Simulation summary

Cd6As3Sb (R-3m) by DFT-LDA => unit-cell volume (hexagonal axes, 30 atoms) 777.0 Å³, volume per atom 25.90 Å³
InSe (Pnnm) by DFT (PBEsol) => unit-cell volume (8 atoms) 202.7 Å³
H2SeO3 (No. 2) by r²SCAN+D4 => unit-cell volume (12 atoms) 139.0 Å³
ScAlZnO4 (scandium aluminum zinc oxide) (No. 160) by SevenNet-l3i5 (machine-learned potential) => unit-cell volume (hexagonal axes) 233.7 Å³, number of formula units Z 3, volume per atom 11.13 Å³